Na3SbO4 (P2/c) was studied in DFT-r2SCAN, where its density equals 4.36 g/cc, its formation energy with respect to competing phases equals -95 meV per atom and its atomisation energy per atom equals 3.97 eV per atom.